Computed values

Q: What does r²SCAN give for Zr$_2$TiAl$_3$ in P6$_3$/mmc, No. 194?
A: The total spin moment is 0.83 μB per formula unit.

Q: What does r²SCAN+rVV10 give for AlVSeS3 in P21?
A: The total spin moment is 0.00 μB per formula unit.

Task: estimate the PBE result for Zr2PdH2 in I4/mmm.
Answer: total spin moment 0.00 μB per formula unit

Task: estimate the r²SCAN result for BiCl$_3$ in R$\bar{3}$c, No. 167.
Answer: total spin moment 0.00 μB per formula unit

Q: What does r²SCAN give for Ti$_2$AuGa in P4$_2$/mmc, No. 131?
A: The total spin moment is 0.00 μB per formula unit.

Task: estimate the r²SCAN+rVV10 result for CeAm2Po3 in Immm.
Answer: total spin moment 0.00 μB per formula unit

Task: estimate the HSE06 result for Fe$_5$Ir in Cmmm, No. 65.
Answer: total spin moment 15.17 μB per formula unit

Task: estimate the r²SCAN result for Sm4RhSn4 in C2/m (remark: 4f moments left out).
Answer: total spin moment 0.00 μB per formula unit